Formula  Symmetry  Theory  Unit cell volume (12 atoms) [Å³]
PtMgSi  Pnma  r²SCAN  191.6